Computed values

Formula & Space group & Theory & Remark & Result \\
\hline
PdCuIn2Bi4 & P3m1 & GGA-PBEsol & - & cell volume 207.8 Å³; number of formula units Z 1 \\
zinc-blende SnC & F-43m & LDA & - & cell volume 121.9 Å³; number of atoms in the cell 8 \\
eta-MgZn2 & P63/mmc & SevenNet-0 (machine-learned potential) & - & cell volume 201.6 Å³; number of atoms in the cell 12 \\
PbSO3 & P2_1/m, #11 & GGA-PBEsol & - & cell volume (Z = 2) 144.5 Å³; volume per atom 14.45 Å³ \\
KY2InSe4 & P2/m, #10 & r²SCAN+rVV10 & - & cell volume 226.3 Å³; number of atoms in the cell 8 \\
Hf2GaGe3 & R-3m & r²SCAN & - & cell volume (hexagonal axes, 18 atoms) 320.4 Å³ \\
Cs2SnBrI5 & I4mm & PET-OMAD-S (machine-learned potential) & - & cell volume (Z = 2) 751.2 Å³ \\
OsB & P-6m2 & PET-OMat-S (machine-learned potential) & - & cell volume 20.97 Å³; number of atoms in the cell 2 \\
MgBe6N4 & R-3m & r²SCAN & - & cell volume (hexagonal axes, Z = 3) 245.8 Å³; volume per atom 7.450 Å³ \\
Ba2AuSbS4 & Pmmm, #47 & r²SCAN & - & cell volume (Z = 1) 231.2 Å³; volume per atom 28.90 Å³ \\
K2Na2OSe & P4mm, #99 & r²SCAN & - & cell volume 134.3 Å³; number of formula units Z 1 \\
Li2OsO5 & R32, #155 & r²SCAN+rVV10 & - & cell volume (hexagonal axes, Z = 3) 332.2 Å³; volume per atom 13.84 Å³ \\
Cr5Ir4 & I4/mmm & r²SCAN & doubtful: two programs disagree under PBEsol & cell volume 230.3 Å³; number of atoms in the cell 18; volume per atom 12.79 Å³ \\
InGaAl2S6 & C2/c & r²SCAN & - & cell volume 928.4 Å³; number of formula units Z 4; volume per atom 23.21 Å³ \\
AlIn5Sb6 & P31m, #157 & r²SCAN & - & cell volume (12 atoms) 410.0 Å³ \\
Ba2HfTaO6 & Fm-3m, #225 & TPSS & - & cell volume (40 atoms) 567.3 Å³; volume per atom 14.18 Å³ \\
CoRhAl & P3m1, #156 & HSE & doubtful & cell volume (Z = 2) 81.43 Å³ \\
Zr2SbP & P6_3/mmc, #194 & r²SCAN & - & cell volume (8 atoms) 170.6 Å³; volume per atom 21.32 Å³ \\
Ti4BBi & P2_1/m, #11 & r²SCAN & - & cell volume 197.2 Å³; number of formula units Z 2; volume per atom 16.43 Å³ \\
CBrN & R3m, #160 & rVV10 & - & cell volume (hexagonal axes) 190.8 Å³; number of atoms in the cell 9 \\
pyrochlore Tm2Ge2O7 & - & r²SCAN & - & cell volume 946.0 Å³; number of atoms in the cell 88 \\
VMnB4 & Pmmm, #47 & GGA-PBE & - & cell volume (6 atoms) 46.49 Å³ \\
Ga2SiSe & I-42d, #122 & r²SCAN & - & cell volume (16 atoms) 370.2 Å³ \\
Zn2PAt & I-42d, #122 & r²SCAN & - & cell volume (16 atoms) 427.5 Å³ \\